We ran r2SCAN on Cu6Hf2Mg in P6/mmm and found that its reflectivity at 450 nm is 50 %, its reflectivity at 550 nm is 57 %, its reflectivity at 633 nm is 68 % and its reflectivity at 650 nm is 69 %. When rhombohedral CaCN2(01-12) on a cubic Mg2Si(110) substrate is calculated with r2SCAN+rVV10, the interfacial work of separation is 0.679 J/m2, the shortest interfacial contact distance is 2.13 Å and the dipole potential step across the interface is -0.782 eV. We ran PBEsol on PbFCl-type FHoS and found that its total magnetic moment per atom is 1.3 Bohr magnetons per atom. We ran r2SCAN on MgSSc3 in Pm-3m and found that its reflection dip wavelength λ_dip is 400 nm and its reflectance at the dip is 30 %. We ran r2SCAN+rVV10 on NH4Mo3S6·NH3 in Pm (remark: the magnetic order is undecided) and found that its maximum local magnetic moment is 0.47 μ_B, its magnetisation μ0M is 0.00 T, its abs(P(EF)) is 0.00 % and its energy advantage of parallel spin alignment over the best alternative arrangement is -1 meV per magnetic atom. We ran r2SCAN on ErCr2Si2 in I4/mmm and found that its resistivity–mean free path product along the worst axis is 26.0 ×10⁻¹⁶ Ω m². We ran r2SCAN with spin–orbit coupling on electrons in Al2PbS4 in Cccm and found that its thermopower S with 1e+18 carriers/cm³ at 900 K is -676 μV/K, its thermopower S with 1e+19 carriers/cm³ at 900 K is -478 μV/K, its thermopower S with 1e+20 carriers/cm³ at 900 K is -283 μV/K and its thermopower S with 1e+21 carriers/cm³ at 900 K is -115 μV/K. When zinc-blende BeS in F-43m (-2% uniaxial strain along [110]) is calculated with WC, the calculated energy band gap is 2.8 eV. In the lab, unstrained BeS (F-43m) shows a band gap of 5.5 eV. When hexagonal FeInO3 in P63/mmc is calculated with r2SCAN+U and HSE06, the max. polar LO freq. is 661 cm-1. When FeRhCu in P4/nmm (on the lattice of FeRhPd) is calculated with SCAN+rVV10, the total magnetic moment per atom is 1.1 Bohr magnetons per atom. We ran r2SCAN on Zr5In3S in P63/mcm and found that its bare plasma frequency ωpl is 2.10 eV, its rms Fermi velocity ⟨v_F²⟩^(1/2) is 2.47 ×10⁵ m/s, its ρ0 × λ is 29.8 ×10⁻¹⁶ Ω m², its smallest intraband plasma frequency is 1.81 eV, its largest intraband plasma frequency is 2.58 eV and its resistivity–mean free path product along the best axis is 19.9 ×10⁻¹⁶ Ω m². We ran HSE06 with spin–orbit coupling on Bi4S7Sn in P-3m1 and found that its Seebeck coefficient at zero doping and 300 K with 1/τ(E) ∝ DOS(E) is -820 μV/K, its Seebeck coefficient at zero doping and 600 K with 1/τ(E) ∝ DOS(E) is -396 μV/K and its Seebeck coefficient at zero doping and 900 K with 1/τ(E) ∝ DOS(E) is -254 μV/K. We ran HSE06 on As2Cd in I4122 and found that its calculated direct band gap is 1.49 eV. When Y8PSe3S4 in R-3m is calculated with r2SCAN, the width of the energy range where the principal components of Re ε differ in sign is 0.00 eV and the avg. Im ε_inter for λ from 800 to 2500 nm is 26. We ran r2SCAN on AgBaPRu in P4/nmm and found that its size of the Ru NMR quadrupolar coupling CQ is 66.5 MHz, its highest-frequency Ru NQR line is 20.0 MHz, its electric field gradient Vzz at Ag is 13.2 ×10²¹ V/m², its η of the EFG at Ag is 0.00, its electric field gradient Vzz at P is -1.61 ×10²¹ V/m² and its η of the EFG at P is 0.00. We ran MACE-MPA-0 (machine-learned potential) on CuPt2Zn5 in I4/mmm (remark: without LO-TO splitting) and found that its highest-frequency Γ mode without LO–TO splitting is 200 cm-1.